Crystal, Symmetry, Method, Highest infrared-active longitudinal optical mode frequency [cm-1]
C18H16N14O2Zn, P-1, r²SCAN and r²SCAN+rVV10, 3382
Cs2CO3, "P2_1/c, No. 14", r2SCAN meta-GGA, 1464
MgMoN2, P63/mmc, r2SCAN meta-GGA, 798
γ-CaSO4, "P6_422, No. 181", r2SCAN meta-GGA, 1231
orthorhombic CaTa2O6, -, r2SCAN meta-GGA, 894
Cu2GeO3, "Cc, No. 9", r2SCAN meta-GGA, 789
CaInF3, "R3m, No. 160", r2SCAN meta-GGA, 437
Er3NiGaS7, "P6_3, No. 173", r²SCAN and HSE06, 409
Sr3BN3, "P4/mmm, No. 123", r2SCAN meta-GGA, 1738
ZnIn2Se3S, "P1, No. 1", r²SCAN and r²SCAN+rVV10, 327
Sr2NbN3, Cmc21, r2SCAN meta-GGA, 846
SrGaIrO5, "C2/c, No. 15", r²SCAN and PBEsol+U, 741